Calculated properties

Formula, Symmetry, Functional, Result
intermetallic Ba3Sc2Bi4, C2/m, PBEsol, conventional cell volume (18 atoms) 671.9 Å³; volume per atom 37.33 Å³
intermetallic FeRh5Al6, Immm, r2SCAN, volume of the conventional unit cell (24 atoms) 309.8 Å³